At the HSE06 level, Fr2RbNiF6 (I4/mmm) shows a calculated minimum direct band gap of 3.12 eV and a calculated band gap with SOC of 3.06 eV.